Computed values

Cu₄NaTe₄ (space group P6̄m2, No. 187)
functional: r2SCAN
density: 5.90 g/cm³
energy above competing phases: 26 meV/atom
cohesive energy: 3.10 eV/atom
states at Fermi level: 0.23 per eV per atom

Ni₂LiO₄ (space group Fd3̄m, No. 227)
functional: r2SCAN
density: 4.87 g/cm³
energy above competing phases: 20 meV/atom
cohesive energy: 4.50 eV/atom
states at Fermi level: 0.47 per eV per atom

Cs3RbS (space group Pm-3m)
functional: r2SCAN+rVV10
density: 2.54 g/cm³
energy above competing phases: 138 meV/atom
cohesive energy: 1.88 eV/atom
states at Fermi level: 0.19 per eV per atom

RuRbCl₆ (space group C2/c, No. 15)
functional: r2SCAN+rVV10
density: 3.27 g/cm³
energy above competing phases: -13 meV/atom
cohesive energy: 3.10 eV/atom